DFT results

We ran optB88-vdW on Sn<sub>2</sub>TiSe<sub>6</sub> (C2/m, no. 12) and found that its unit cell volume (Z = 2) is 468.1 Å³.